Calculated properties

AlCuMg (Cmcm)
functional: r2SCAN
formation energy: -0.16 eV/atom

AlCrMo (I4mm)
functional: r2SCAN
formation energy: -0.09 eV/atom